Simulation summary

rhombohedral Sr$_3$Ta$_2$O$_8$ in R$\bar{3}$m was studied in HSE06 hybrid DFT, where its formation energy equals -3.07 eV/atom.
Rb2PbBr3Cl in Immm was studied in r²SCAN+rVV10, where its energy above hull equals 68 meV/atom, its cohesive energy equals 3.13 eV/atom, its density equals 3.87 g/cm³ and its formation energy with spin-orbit coupling equals -1.588 eV/atom.
Within r2SCAN meta-GGA, orthorhombic Sc$_6$Co$_2$Ge in Immm is found to have a net magnetic moment of 0.00 μB/atom.
BaNiGe in Pnma was studied in r2SCAN meta-GGA, where its rms displacement at 298 K (Ba, a) equals 0.116 Å, its rms displacement at 298 K (Ba, b) equals 0.128 Å, its rms displacement at 298 K (Ba, c) equals 0.113 Å, its rms displacement at 298 K (Ni, a) equals 0.112 Å, its rms displacement at 298 K (Ni, b) equals 0.083 Å and its rms displacement at 298 K (Ni, c) equals 0.108 Å.
Within DFT-LDA, tetragonal Ba$_4$Sr$_8$Mg$_3$In in I4mm is found to have a density of states within about 0.4 eV of the Fermi level of 1.030 states/eV per atom.
tetragonal Ti$_3$Fe$_2$Ga in P4/mmm was studied in MACE-MPA-0 (machine-learned potential), where its bulk modulus equals 150 GPa.
tetragonal CsCuC$_2$ in P4$_2$/mmc (+1.5% uniaxial strain along [110]) was studied in r²SCAN+D3(BJ), where its lowest optical phonon at the zone centre (negative if imaginary) equals 28.36 cm⁻¹, its mean electronic relative permittivity equals 3.580 and its long-wavelength refractive index (mean over directions) equals 1.892.
tetragonal CrRh$_8$ in I4/mmm was studied in r2SCAN meta-GGA, where its states at the Fermi level equals 1.13 per eV per atom.
SrZnTi2O6 in C2/c was studied in r2SCAN meta-GGA, where its electron Frohlich coupling equals 6.25, its hole Frohlich coupling equals 4.65, its hole polaron binding equals 320 meV and its mean longitudinal polar phonon equals 63 meV.
Within r2SCAN meta-GGA, a neutral missing iridium atom in hexagonal ZrIr$_3$B$_4$ in P6$_3$/m (Ir-rich) is found to have a unrelaxed formation energy of 3.62 eV and a change of net moment of 0.0 μB.
Within r2SCAN meta-GGA, tetragonal EuRu$_2$As$_2$ in I4/mmm is found to have a rms displacement along one axis at 298 K (Eu) of 0.095 Å, a rms displacement along one axis at 298 K (Ru) of 0.080 Å and a rms displacement along one axis at 298 K (As) of 0.081 Å.
monoclinic PdS$_2$ in C2/m (at 300 K) was studied in r²SCAN+rVV10, where its lattice thermal conductivity (a) equals 1.1 W/(m K), its lattice thermal conductivity (b) equals 35 W/(m K) and its lattice thermal conductivity (c) equals 14 W/(m K).
Within r²SCAN+rVV10 shifted to the HSE06 gap, Rb3YAc2S6 in C2/m is found to have an onset of direct absorption at 1 per μm of 3.78 eV, a computed onset above band gap of 0.19 eV, an onset of direct absorption at 10 per μm of 3.98 eV, a direct absorption at 589 nm of 0.00 per μm and an efficiency of an ideal solar cell 0.5 μm thick by direct absorption of 0.3 %.
Within r²SCAN+U and HSE06, InCr(BF4)F2 in P1 (remark: signs depend on the cell's orientation) is found to have a piezoelectric stress coefficient (e21) of -0.08 C/m², a piezoelectric stress coefficient (e22) of -0.06 C/m², a piezoelectric stress coefficient (e23) of -0.14 C/m², a piezoelectric stress coefficient (e24) of -0.06 C/m², a piezoelectric stress coefficient (e25) of 0.00 C/m² and a piezoelectric stress coefficient (e26) of -0.11 C/m².
cubic Cs$_3$Sn$_4$Cl$_{12}$ in Im$\bar{3}$m was studied in r²SCAN+rVV10, where its volume equals 33.6 Å³/atom.
MgHf3N4 in Pm-3m was studied in r2SCAN meta-GGA, where its mean Bader charge (Mg) equals 1.72 e, its mean Bader charge (Hf) equals 2.15 e and its mean Bader charge (N) equals -2.04 e.
Within HSE06 hybrid DFT, rhombohedral ScWF$_6$ in R$\bar{3}$ is found to have a sizes of the largest moments within atomic spheres (W) of 1.51 μB.
Within r2SCAN meta-GGA, monoclinic Y$_2$GeO$_5$ in C2/c is found to have a percent change of axes for 1 percent of volume (a) of 0.08, a percent change of axes for 1 percent of volume (b) of 0.43 and a percent change of axes for 1 percent of volume (c) of 0.44.
orthorhombic CaAg$_4$Zn in Pmma was studied in r2SCAN meta-GGA, where its unscreened plasma energy of free electrons equals 5.26 eV, its least unscreened plasma energy over polarisations equals 4.10 eV, its lowest plasmon equals 7.96 eV, its plasmonic quality −ε1/ε2 at 633 nm equals 2.0, its sunlight absorbed by an opaque piece equals 19 % and its daylight through a 10 nm film equals 39 %.
triclinic C$_{15}$H$_{10}$F$_6$S$_2$ in P$\bar{1}$ was studied in HSE06 hybrid DFT, where its computed band gap equals 3.67 eV.
Within HSE06 hybrid DFT, rhombohedral ordered Sn$_{1.5}$Si$_{1.5}$N$_4$ in R$\bar{3}$m is found to have a computed band gap of 2.82 eV.
Within r²SCAN shifted to the HSE06 gap, trigonal LiNpBe$_2$H$_8$ in P$\bar{3}$m1 is found to have a refractive index at 589 nm (across c) of 2.13 and a refractive index at 589 nm (along c) of 1.97.
Within r2SCAN meta-GGA, orthorhombic LaCo$_2$Al$_{10}$ in Cmcm is found to have an elastic constant (C11) of 220 GPa, an elastic constant (C12) of 60.7 GPa, an elastic constant (C13) of 67.2 GPa, an elastic constant (C22) of 223 GPa, an elastic constant (C23) of 53.9 GPa and an elastic constant (C33) of 200 GPa.
Within r²SCAN+rVV10, Hf$_5$Al$_3$N(10$\bar{1}$0) (P6$_3$/mcm)/CdP$_2$(100) (Pna2$_1$) is found to have a shortest distance across of 2.36 Å and an interface dipole of 0.74 eV.
cubic Mg$_6$TiO$_8$ in Fm$\bar{3}$m was studied in r2SCAN meta-GGA, where its band edge's slope at 300 K (conduction edge at a fixed lattice) equals -0.30 meV/K, its band edge's zero point shift (conduction edge at a fixed lattice) equals -473 meV and its band edge's shift at 300 K (conduction edge at a fixed lattice) equals -501 meV.
NbCoRhPd in Pmmm was studied in r²SCAN + SOC, where its orbital moments (spins along b, Nb) equals -0.007 μB and its orbital moments (spins along b, Co) equals 0.059 μB.
Within AK13, tetragonal ZrSi$_3$C$_4$ in P$\bar{4}$m2 is found to have a hole mass (harmonic mean over directions) of 0.817 m_e.
orthorhombic Ag$_3$RhF$_8$ in C222 was studied in HSE06 hybrid DFT, where its computed band gap equals 0.41 eV.
the (110) tetragonal Co$_5$Si surface in P4/mmm (5.4 Å film) was studied in HSE06 hybrid DFT (remark: doubtful: the cells may be in different spin or electronic states, so their differences needn't come from the stated change), where its density of states within about 0.2 eV of the Fermi level equals 0.220 states/eV per atom, its spin polarisation near the Fermi level equals 20.38 % and its largest spin moment on one atom equals 2.229 μB.
Within r2SCAN meta-GGA, tetragonal NbVCo$_2$ in P4/mmm (remark: metallic, and in good metals electrons carry most of the heat) is found to have a bulk over shear modulus of 2.32, a longitudinal sound speed of 6.21 km/s, a transverse sound speed of 3.25 km/s, a mean sound speed of 3.63 km/s, a Debye temperature of 456 K and a minimum lattice thermal conductivity of 1.3 W/(m K).
Y2VO4(AsO4) in I-4m2 was studied in r2SCAN meta-GGA (remark: signs depend on the cell's orientation), where its second-harmonic coefficient (d31) equals 1.04 pm/V.
Within r²SCAN + SOC, electrons in hexagonal YbMgGa$_4$ in P$\bar{6}$m2 (remark: The undoped crystal's own electrons and holes change the coefficient by 10 μV/K or more up to 10²¹ per cm³ at 300 K, up to 10²¹ at 600 K and up to 10²¹ at 900 K, and the second set's often at heavier doping and lower temperature too. Those values hang on the overlap, and on giving electrons and holes the same relaxation time. r2SCAN can close a real gap. HSE06 gives these bands no gap) is found to have a Seebeck coefficient at 300 K (doping 1e+18 per cm³) of -32 μV/K, a Seebeck coefficient at 300 K (doping 1e+19 per cm³) of -32 μV/K, a Seebeck coefficient at 300 K (doping 1e+20 per cm³) of -32 μV/K and a Seebeck coefficient at 300 K (doping 1e+21 per cm³) of -27 μV/K.